First-principles data

AlInCu2Se3S (P1, triclinic) | r2SCAN+SOC (remark: The undoped crystal's own electrons and holes change the coefficient by 10 μV/K or more up to 10¹⁹ per cm³ at 900 K, and the second set's often at heavier doping and lower temperature too. Those values hang on the gap, and on giving electrons and holes the same relaxation time. r2SCAN usually makes a gap too narrow. HSE06 gives these bands a gap of 1.55 eV) | Seebeck coefficient along the maximum-conductivity direction at zero doping and T = 600 K -467 μV K⁻¹ | Seebeck coefficient along the maximum-conductivity direction at zero doping and T = 900 K -330 μV K⁻¹ | Seebeck coefficient S of the undoped material at 600 K along the axis of second-highest conductivity -515 μV K⁻¹ | Seebeck coefficient S of the undoped material at 900 K along the axis of second-highest conductivity -340 μV K⁻¹ | undoped Seebeck coefficient along the third-best conducting direction at 600 K -521 μV K⁻¹ | undoped Seebeck coefficient along the third-best conducting direction at 900 K -328 μV K⁻¹
two-layer pseudowollastonite (calcium metasilicate), Sb(Si) center (site 1 of 2), substitution level 1/6 | HSE06 | lattice constant a 11.87 angstrom | b 6.829 angstrom | unit-cell parameter c 10.83 angstrom | average bond length at the dopant site (4 nearest neighbors) 1.946 angstrom | ΔV_atom/V_atom 2.718 %
CsCl-type HgCa | r2SCAN | B_0 42 GPa
Ta2Al2BeO9 (Cc, monoclinic) | r2SCAN | shear modulus G 102 GPa | E 261 GPa